Q: What does r2SCAN give for YScGa₄ in Immm?
A: The Vzz(Y) is 0.91 ×10²¹ V/m², the quadrupole asymmetry parameter for yttrium is 0.31, the Vzz(Sc) is -0.42 ×10²¹ V/m², the quadrupole asymmetry parameter for scandium is 0.94, the absolute value of the nuclear quadrupole coupling constant of scandium is 2.22 MHz and the highest-frequency Sc NQR line is 0.431 MHz.

Task: estimate the r²SCAN+U+rVV10 result for MoCl₅ (molybdenum(V) chloride) in P1̄.
Answer: E_hull 0.0 meV atom⁻¹ and density ρ 3.04 g cm⁻³
Experimentally, MoCl5 (monoclinic, C2/m) has a density of 2.93 g/cm³ (298 K).

Q: What does HSE06 give for N on C's site next to interstitial H in 3C-SiC in F-43m?
A: The metastable ε(2+/+) − Ev is 1.93 eV, the metastable Ec − ε(2+/+) is 0.30 eV, the metastable ε(+/0) − Ev is 0.47 eV and the metastable Ec − ε(+/0) is 1.76 eV.

Q: What does r²SCAN with HSE06 band edges give for a La atom occupying a Sr lattice site (La_Sr) in Sr₂Ti₃O₈ in C2/m (in the growth regime where the defect forms most readily) (remark: further charges may be stable)?
A: The charge-state +1 formation energy (EF at the VB maximum) is -3.69 eV.

Q: What does r²SCAN+rVV10 give for BeTe (beryllium telluride) in R3̄m?
A: The electron effective mass is 0.37 m_0.

Q: What does r2SCAN give for ZnBeSe2 in Cm (remark: signs depend on the cell's orientation)?
A: The e11 coefficient is 0.10 C/m², the e12 coefficient is -0.01 C/m², the e13 coefficient is 0.04 C/m², the e15 coefficient is 0.08 C/m², the e24 coefficient is 0.02 C/m² and the e26 coefficient is -0.05 C/m².

Task: estimate the r2SCAN result for Ca₂Mg₃Ag in P6₃/mmc.
Answer: resistivity–mean free path product along the worst axis 15.9 ×10⁻¹⁶ Ω m²

Q: What does r²SCAN with spin–orbit coupling give for mobile holes (h⁺) in La₂Ti₃O₉ in C2/m?
A: The absolute Seebeck coefficient S(T = 300 K) at doping level N = 1e+18 cm⁻³ is 724 uV/K, the absolute Seebeck coefficient S(T = 300 K) at doping level N = 1e+19 cm⁻³ is 526 uV/K, the absolute Seebeck coefficient S(T = 300 K) at doping level N = 1e+20 cm⁻³ is 327 uV/K and the absolute Seebeck coefficient S(T = 300 K) at doping level N = 1e+21 cm⁻³ is 132 uV/K.

Q: What does r2SCAN give for CaNiAl4 in Pmma (remark: metallic, and in good metals electrons carry most of the heat)?
A: The K/μ is 1.23, the compressional wave velocity is 7.10 km/s, the transverse elastic wave velocity vt is 4.43 km/s, the mean sound velocity vm is 4.89 km/s, the Debye temperature is 561 K and the glass limit of κ_lat is 1.3 W/(m K).

Task: estimate the r2SCAN result for RuIrPd2 in R3m.
Answer: ε2^inter(0.5 eV) 130, ε2^inter(0.75 eV) 87, ε2^inter(1 eV) 73, ε2^inter(1.25 eV) 56, ε2^inter(1.5 eV) 44 and ε2^inter(2 eV) 33

Task: estimate the r²SCAN+rVV10 result for stannite Cu₂ZnSiTe₄ in I4̄2m.
Answer: r2SCAN full-QHA average linear CTE at room temperature 9.8 ppm/°C, absolute ratio of negative- to positive-Grüneisen mode contributions to thermal expansion at room temperature, calculated with r²SCAN 8 % and adiabatic barocaloric coefficient dT/dp at room temperature from r2SCAN with van der Waals corrections 5.6 K/GPa

Q: What does r2SCAN give for BeZnTe2 in P-4m2?
A: The cell volume per atom is 26 Å³ per atom.

Task: estimate the PBEsol result for ScW₂Al₄ in I4/mmm.
Answer: density ρ 7.56 g cm⁻³, energy relative to competing phases 48 meV atom⁻¹ and DOS(EF) 0.45 per eV per atom

Q: What does PBEsol give for C₂V₃Mo in P3̄m1?
A: The K0 is 247 GPa.

Q: What does r²SCAN+rVV10 give for ordered Rb₀.₅K₀.₅HgAs in P3̄m1 (for T = 300 K)?
A: The median group speed of heat-carrying modes in the direction of poorest heat conduction is 1.0 km/s and the median relaxation time of heat-carrying phonons along the lowest-κ direction is 17 ps.

Task: estimate the HSE06 result for the H interstitial (Hᵢ) in MgInAlTe₄ in I4̄.
Answer: ε(+/-) − Ev 1.24 eV and Ec − ε(+/-) 0.94 eV